Calculated properties

Crystal & Symmetry & Method & Mean electron mass [electron masses] \\
\hline
monoclinic CsNaAgF6 & #5 & r2SCAN & 29.00 \\